Y5B (R-3m) was studied in LDA, where its computed band gap equals 0.00 eV.